Calculated properties

[PBE0] 2H-aluminium nitride, scandium-boron pair (Sc_Al–B_Al): ε(+/0) − Ev = 1.21 eV, ε(0/-) − Ev = 5.91 eV
[DFT-HSE06] Cu2CdSnSe2S2 [No. 5], copper vacancy defect (Vac_Cu): ε(0/-) − Ev = 0.04 eV, Ec − ε(0/-) = 0.81 eV
[DFT-HSE06] wurtzite gallium(III) nitride [No. 186], lithium-cadmium pair (Li_Ga–Cd_Ga) (remark: the host may rearrange around Cd_Ga–Li_Ga(0)): ε(0/2-) − Ev = 1.12 eV, Ec − ε(0/2-) = 2.08 eV
[DFT-HSE06] hexagonal lanthanum(III) oxide [No. 164], vacancy-vacancy pair (Vac_O–Vac_O): ε(0/-) − Ev = 4.83 eV, Ec − ε(0/-) = 0.48 eV
[r2SCAN with HSE06 band edges] CdZnS2 [P-4m2], S vacancy (remark: further charges may be stable): ε(2+/0) − Ev = 1.19 eV, Ec − ε(2+/0) = 1.35 eV
[r2SCAN+rVV10 with HSE06 band edges] BaAs2 [Pc], O on As's site, site 2a at 0.9 0.35 0.71: ε(+/-) − Ev = 0.23 eV, Ec − ε(+/-) = 0.60 eV
[DFT-HSE06] B4 zinc(II) oxide, sulfur-magnesium pair (S_O–Mg_Zn): ε(2+/0) − Ev = 0.06 eV, Ec − ε(2+/0) = 2.47 eV
[r2SCAN with HSE06 band edges] monoclinic yttrium(III) oxide, fluorine dopant on an oxygen site (F_O), Wyckoff 4i, at 0.03 0 0.66 in direct coordinates: ε(+/0) − Ev = 5.25 eV, Ec − ε(+/0) = 0.35 eV, ε(0/-) − Ev = 5.34 eV, Ec − ε(0/-) = 0.26 eV
[DD-RSH-CAM] Sr2GaGeN [P21/m], Li on Sr's site, site 2e at 0.2 0.25 0.97: ε(0/-) − Ev = 0.00 eV, Ec − ε(0/-) = 0.51 eV
[DFT-r2SCAN] beta-Si3N4 [P63/m], Mg on Si's site next to Mg on Si's site (remark: the host may rearrange around Mg_Si–Mg_Si(-1)): ε(-/2-) − Ev = 0.94 eV
[r2SCAN with HSE06 band edges] CaCu2S2 [No. 164], magnesium dopant on a copper site (Mg_Cu): ε(+/0) − Ev = 2.40 eV, Ec − ε(+/0) = 0.02 eV
[DD-RSH-CAM] Ca3Al2P4 [C2/c], Si on Al's site (remark: further charges may be stable): ε(+/0) − Ev = 1.94 eV, Ec − ε(+/0) = 0.18 eV, ε(0/-) − Ev = 1.95 eV, Ec − ε(0/-) = 0.17 eV
[DFT-HSE06] MgInAlTe4 [I-4], Cr on Mg's site: ε(+/0) − Ev = 0.16 eV, Ec − ε(+/0) = 2.02 eV, ε(0/-) − Ev = 1.44 eV, Ec − ε(0/-) = 0.74 eV
[r2SCAN+rVV10 with HSE06 band edges] LaYTe3 [No. 63], yttrium interstitial (Y_i) (remark: further charges may be stable): ε(3+/2+) − Ev = 0.37 eV, Ec − ε(3+/2+) = 0.20 eV, ε(2+/+) − Ev = 0.48 eV, Ec − ε(2+/+) = 0.09 eV, ε(+/0) − Ev = 0.55 eV, Ec − ε(+/0) = 0.02 eV
[r2SCAN with HSE06 band edges] Tm4O4(BO3)Cl [No. 14], chlorine vacancy defect (Vac_Cl) (remark: further charges may be stable; 4f levels left out): ε(+/0) − Ev = 4.78 eV, Ec − ε(+/0) = 1.75 eV, ε(0/-) − Ev = 5.51 eV, Ec − ε(0/-) = 1.02 eV
[DFT-HSE06] Te2Se [No. 186], iodine dopant on a selenium site (I_Se): ε(+/0) − Ev = 0.80 eV, Ec − ε(+/0) = 0.00 eV
[DFT-HSE06] zinc tantalate [No. 60], zinc-on-tantalum antisite (Zn_Ta), Wyckoff site 4c, atomic coordinates 0, 0.78, 0.25: ε(2-/3-) − Ev = 0.86 eV, Ec − ε(2-/3-) = 3.79 eV
[r2SCAN+rVV10 with HSE06 band edges] InAsSe3 [No. 36], selenium interstitial (Se_i): ε(2+/0) − Ev = 0.34 eV, Ec − ε(2+/0) = 0.89 eV
[r2SCAN with HSE06 band edges] Bi7Ta3O18 [No. 1], oxygen vacancy defect (Vac_O), on the 1a site, fractional coordinates 0.32, 0.47, 0.93 (remark: further charges may be stable): ε(2+/0) − Ev = 2.47 eV, Ec − ε(2+/0) = 1.19 eV
[DFT-HSE06] cubic Sc2O3 [Ia-3], F on O's site next to Zr on Sc's site: ε(-/2-) − Ev = 5.53 eV, Ec − ε(-/2-) = 0.16 eV
[DD-RSH-CAM] Rb2GeS3 [No. 12], antimony dopant on a germanium site (Sb_Ge) (remark: further charges may be stable): ε(+/-) − Ev = 2.77 eV, Ec − ε(+/-) = 2.01 eV
[r2SCAN with HSE06 band edges] potassium fluorogermanate [No. 164], sulfur dopant on a fluorine site (S_F) (remark: further charges may be stable): ε(3+/+) − Ev = 2.34 eV, Ec − ε(3+/+) = 6.40 eV, ε(+/0) − Ev = 3.54 eV, Ec − ε(+/0) = 5.21 eV, ε(0/-) − Ev = 5.52 eV, Ec − ε(0/-) = 3.23 eV
[r2SCAN with HSE06 band edges] Mg3MoN4 [No. 31], molybdenum-on-magnesium antisite (Mo_Mg), 4b position, fractional coordinates 0.25, 0.33, 0.5: ε(4+/3+) − Ev = 0.81 eV, Ec − ε(4+/3+) = 3.45 eV, ε(3+/2+) − Ev = 1.46 eV, Ec − ε(3+/2+) = 2.80 eV, ε(2+/+) − Ev = 2.17 eV, Ec − ε(2+/+) = 2.09 eV
[DFT-HSE06] Cu2CdSiSeS3 [No. 8], fluorine dopant on a selenium site (F_Se) (remark: further charges may be stable): ε(+/-) − Ev = 1.99 eV, Ec − ε(+/-) = 0.10 eV
[DFT-HSE06] Mg3ZnO4 [No. 215], aluminum dopant on a zinc site (Al_Zn) (remark: further charges may be stable): ε(+/0) − Ev = 4.33 eV, Ec − ε(+/0) = 0.12 eV
[DFT-HSE06] ilmenite-type ZnSnO3 [R-3], Ni on Sn's site: ε(0/-) − Ev = 1.87 eV, Ec − ε(0/-) = 1.49 eV, ε(-/2-) − Ev = 2.20 eV, Ec − ε(-/2-) = 1.15 eV
[PBE0] monoclinic hafnium dioxide, sulfur-niobium pair (S_O–Nb_Hf) (remark: some electrons of Nb_Hf–S_O(-2) may be the host's own; a level of Nb_Hf–S_O may be missing): ε(-/2-) − Ev = 5.94 eV
[DFT-HSE06] neodymium(III) iodate [No. 14], fluorine dopant on an oxygen site (F_O), on the 4e position, fractional coordinates 0.13, 0.6, 0.49 (remark: 4f levels left out): ε(+/-) − Ev = 2.64 eV, Ec − ε(+/-) = 2.26 eV
[DFT-r2SCAN] hafnium zirconate [No. 7], yttrium-yttrium pair (Y_Hf–Y_Hf), modeled as an ordered alloy: ε(0/2-) − Ev = 0.11 eV
[DFT-HSE06] Li2ScIO6 [No. 146], nitrogen dopant on an oxygen site (N_O), 9b position, fractional coordinates 0.01, 0.38, 0.45: ε(+/0) − Ev = 1.64 eV, Ec − ε(+/0) = 3.03 eV, ε(0/-) − Ev = 2.75 eV, Ec − ε(0/-) = 1.91 eV
[DFT-HSE06] AgZnGaTe3 [Cm], Si on Ga's site: ε(+/0) − Ev = 0.96 eV, Ec − ε(+/0) = 0.01 eV
[DFT-HSE06] 4H-SiC [P63mc], Ge on Si's site next to interstitial C: ε(-/2-) − Ev = 2.84 eV, Ec − ε(-/2-) = 0.30 eV